Calculated properties

r2SCAN meta-GGA predicts that AgAlSiS₄ in I-4 (temperature: 600 K) has a lattice thermal conductivity of 1.3 W/(m K), an isotopically pure lattice thermal conductivity of 1.3 W/(m K), a lattice thermal conductivity in 100 nm grains of 0.96 W/(m K), a lattice thermal diffusivity of 0.74 mm²/s, an isochoric heat capacity of 1.79 MJ/(m³ K) and a heat capacity weighted anharmonic linewidth percent of frequency of 6.1.

r²SCAN+U gives MgV₅O₁₂ in P1 (temperature: 300 K) a lattice thermal conductivity (a) of 2.8 W/(m K), a lattice thermal conductivity (b) of 1.9 W/(m K) and a lattice thermal conductivity (c) of 2.0 W/(m K).

r2SCAN meta-GGA predicts that YZnF₅ in C2/c (temperature: 300 K) has a lattice thermal conductivity (a) of 3.6 W/(m K), a lattice thermal conductivity (b) of 2.0 W/(m K) and a lattice thermal conductivity (c) of 2.6 W/(m K).

r2SCAN meta-GGA gives Ca2Zr7O16 in R-3 (at 300 K) a lattice thermal conductivity (a) of 4.7 W/(m K), a lattice thermal conductivity (b) of 4.7 W/(m K) and a lattice thermal conductivity (c) of 4.5 W/(m K).

r2SCAN meta-GGA predicts that SrMgGe in Pnma (temperature: 300 K) has a lattice thermal conductivity of 3.2 W/(m K), an isotopically pure lattice thermal conductivity of 3.3 W/(m K), a lattice thermal conductivity in 100 nm grains of 2.4 W/(m K), a lattice thermal diffusivity of 2.1 mm²/s, an isochoric heat capacity of 1.53 MJ/(m³ K) and a heat capacity weighted anharmonic linewidth percent of frequency of 1.4.

r2SCAN meta-GGA predicts that BaDy2PdO5 in P4/mbm (at 600 K) has a lattice thermal conductivity (a) of 1.7 W/(m K), a lattice thermal conductivity (b) of 1.7 W/(m K) and a lattice thermal conductivity (c) of 2.2 W/(m K).

r2SCAN meta-GGA predicts that fluorite thorium(IV) oxide (temperature: 600 K) has a lattice thermal conductivity of 7.3 W/(m K), an isotopically pure lattice thermal conductivity of 7.4 W/(m K), a lattice thermal conductivity in 100 nm grains of 5.9 W/(m K), a lattice thermal diffusivity of 2.7 mm²/s, an isochoric heat capacity of 2.68 MJ/(m³ K) and a heat capacity weighted anharmonic linewidth percent of frequency of 4.1.

r²SCAN+rVV10 predicts that Cu₂InGaTe₄ in I-4 (temperature: 300 K) has a lattice thermal conductivity of 8.5 W/(m K), an isotopically pure lattice thermal conductivity of 8.7 W/(m K), a lattice thermal conductivity in 100 nm grains of 3.8 W/(m K), a lattice thermal diffusivity of 6.0 mm²/s, an isochoric heat capacity of 1.41 MJ/(m³ K) and a heat capacity weighted anharmonic linewidth percent of frequency of 1.2.

r2SCAN meta-GGA predicts that AgZn₂AlSe₄ in I-42m (temperature: 300 K) has a lattice thermal conductivity (a) of 3.3 W/(m K), a lattice thermal conductivity (b) of 3.3 W/(m K) and a lattice thermal conductivity (c) of 2.8 W/(m K).

r²SCAN+U predicts that BaMnAsO₆ in P312 (temperature: 600 K) (remark: metallic, and in good metals electrons carry most of the heat; the lattice part leaves out scattering by electrons, so may be too high) has a lattice thermal conductivity of 2.3 W/(m K), an isotopically pure lattice thermal conductivity of 2.3 W/(m K), a lattice thermal conductivity in 100 nm grains of 2.0 W/(m K), a lattice thermal diffusivity of 0.82 mm²/s, an isochoric heat capacity of 2.79 MJ/(m³ K) and a heat capacity weighted anharmonic linewidth percent of frequency of 5.2.

r2SCAN meta-GGA predicts that YAgO2 in P63/mmc (at 600 K) has a lattice thermal conductivity of 7.8 W/(m K), an isotopically pure lattice thermal conductivity of 7.8 W/(m K), a lattice thermal conductivity in 100 nm grains of 5.4 W/(m K), a lattice thermal diffusivity of 3.2 mm²/s, an isochoric heat capacity of 2.39 MJ/(m³ K) and a heat capacity weighted anharmonic linewidth percent of frequency of 3.9.

r2SCAN meta-GGA predicts that K2Zn3(SeO3)4 in C2/c (at 300 K) has a lattice thermal conductivity (a) of 0.52 W/(m K), a lattice thermal conductivity (b) of 0.76 W/(m K) and a lattice thermal conductivity (c) of 0.77 W/(m K).